Computed values

At the r²SCAN+U level, CuNiAuO4 [Imma] shows a DOS(EF) (with SOC) of 0.33 per eV per atom. According to r²SCAN+rVV10, KPuBr4 [C2/m] has an energy above hull (E_hull) of 71 meV atom⁻¹, a cohesion energy of 3.67 eV per atom, a ρ_calc of 4.65 g cm⁻³ and a SOC-corrected formation energy of -1.889 eV per atom.